DFT results

LiBaAgS$_{2}$ (I$\bar{4}$m2) by hybrid DFT (HSE06) -> magnetic moment 0.00 μB/formula unit